First-principles data

At the r2SCAN level, the Zn-In compound ZnIn₂ (#225) shows a reflectance at 450 nm of 76 %, a reflectance at 550 nm of 86 %, a reflectance at 633 nm of 86 % and a reflectance at 650 nm of 87 %.